Simulation summary

[G₀W₀@r2SCAN] rock-salt CaO (Fm-3m), start: r²SCAN: lowest direct E_g^QP (G0W0 from r2SCAN) = 6.90 eV, G₀W₀/r²SCAN gap difference E_g(direct) − E_g(fundamental) = 0.45 eV; vs experiment: smallest direct gap = 6.88 eV (NaCl type, single crystal, 2 K, direct gap at X point)